First-principles data

Formula  Symmetry  Method  Remark  Result
wurtzite magnesium selenide  P63mc, No. 186  GGA-PBE  -  unit cell volume (4 atoms) 107.7 Å³; volume per atom 26.94 Å³
Sn4Se5  I4/m, No. 87  HSE06 hybrid DFT  -  unit cell volume (Z = 2) 493.9 Å³
2H-carborundum  -  GGA-PBE  -  unit cell volume (Z = 2) 42.02 Å³
BiTiRuO6  P312  r2SCAN meta-GGA  -  unit cell volume 113.7 Å³; number of atoms in the cell 9
NaNCO  R-3, No. 148  vdW-DF3-opt1  -  unit cell volume (hexagonal axes) 1263 Å³; number of atoms in the cell 72
BiInS3  Cm, No. 8  SevenNet-l3i5+D3(BJ) (machine-learned potential)  -  unit cell volume (Z = 2) 234.4 Å³
manganese aluminum (MnAl)  Pm-3m, No. 221  r2SCAN meta-GGA  doubtful  unit cell volume (Z = 1) 27.98 Å³
NbRuMo4  P3m1, No. 156  r2SCAN meta-GGA  -  unit cell volume 93.96 Å³; number of formula units Z 1